Calculated properties

DFT-HSE06 gives C15H21NO2 (space group P-1) a computed band gap of 5.6 eV.
DFT-r2SCAN predicts that La2CuAu (space group Pmc21) has a C44 of 9.9 GPa, a C55 of 20.4 GPa and a C66 of 20.4 GPa.